DFT results

DyAl (Pm-3m) by r2SCAN -> K0 68 GPa
Co5Ir3 (C2/c) by r2SCAN -> K0 257 GPa
La3GaO (P4/mmm) by r2SCAN -> K0 57 GPa
LaPt3Ge (I4mm) by r2SCAN -> K0 156 GPa
Rb4NaI5 (Immm) by PET-OMat-S+D3(BJ) (machine-learned potential) -> K0 12 GPa
NbCr3C4 (Pm-3m) by SevenNet-0 (machine-learned potential) -> K0 249 GPa
Ti6C5Se (C2/m) by SevenNet-0 (machine-learned potential) -> K0 211 GPa
Ga4Al3NP6 (R3m) by MACE-MPA-0 (machine-learned potential) -> K0 90 GPa
ScAsO3 (R-3) by r2SCAN -> K0 34 GPa
La2CoIr3Ge4 (P-4m2) by r2SCAN -> K0 147 GPa
Rb2PdS2 (Cmc21) by r2SCAN -> K0 35 GPa
KEuW2O8 (C2/c) by r2SCAN -> K0 92 GPa